Simulation summary

Li<sub>2</sub>CoO<sub>2</sub> (P4<sub>2</sub>/nmc) | r2SCAN+U | G: 42 GPa | Young modulus: 111 GPa
amorphous SiN<sub>1.333</sub>, Co at an interstitial site (Co<sub>i</sub>), mean over sites | HSE06 (remark: this method failed its lab check in oxides; a learned potential made the glass; only 1 of 6 sites gave a value) | effective Hubbard U in charge state +2: 2.04 eV
Ta<sub>4</sub>In (C2/m) | r2SCAN | ω<sub>p</sub>: 2.97 eV | v<sub>F</sub>,rms: 2.70 ×10⁵ m/s | ρ<sub>0λ</sub> product: 16.3 ×10⁻¹⁶ Ω m² | lowest plasma frequency ω<sub>p</sub>: 2.81 eV | largest principal value of ω<sub>p</sub>: 3.17 eV | ρλ along the most favorable axis: 14.8 ×10⁻¹⁶ Ω m²
V<sub>2</sub>MoPt (P4/mmm) | r2SCAN | average interband dielectric loss factor ε″ over the 800–2500 nm band: 45
InTe (C2/m) | r2SCAN+rVV10 shifted to the HSE06 gap | calculated absorption edge offset above E<sub>g</sub>: 0.38 eV | direct absorption onset at α = 10 μm⁻¹: 1.95 eV | direct optical absorption coefficient α at λ = 589 nm: 14 per μm | maximum theoretical PV efficiency for a 0.5-micrometer-thick absorber (direct absorption only): 15.4 %
Ga5As2Sb3 (Imm2) | PET-OMAD-S (machine-learned potential) | lattice thermal conductivity at 300 K, averaged over x, y and z: 15.81 W/mK | isotropic average of the lattice thermal conductivity tensor at 300 K in the absence of isotopic disorder: 16.03 W/mK
Ca<sub>2</sub>SeS (R-3m) | r2SCAN | electron effective mass for density of states calculations: 1.1 m₀ | N<sub>C</sub> (300 K): 2.7e+19 cm⁻³ | energy separation to the next conduction band: 2.54 eV | hole effective mass m<sub>h</sub>*: 0.78 m₀ | effective hole mass for density of states calculations: 1.2 m₀ | hole effective density of states (Nv) at 300 K: 3.4e+19 cm⁻³
Ni2AgSn (F-43m) | LDA | density of states within about 0.2 eV of the Fermi energy: 0.599 states/eV per atom | avg. Fermi velocity v<sub>F</sub>: 5.893 10⁵ m/s